formula	space group	functional	distance to the next valence band of its spin [eV]
hexagonal Fe3Li2SbO8	P63mc	r²SCAN+U	0.00
MgMnSiO5	P-1	r²SCAN+U	0.01
trigonal VCoAsO6	P-31c	r²SCAN+U	0.03
monoclinic TiYO3	Cc	r²SCAN+U	0.42
orthorhombic CoTlFr2F6	Immm	r²SCAN+U	0.52
monoclinic IrPa3Cs2O12	C2/m	r²SCAN	0.00
monoclinic Cm2O2(SO4)	C2/c	r²SCAN	0.13
RbEuMnO3	Cmcm	r²SCAN+U	0.00
monoclinic Pu2MgO8	C2/m	r²SCAN	0.00
monoclinic Fe8SiO12	P21/m	r²SCAN+U	0.00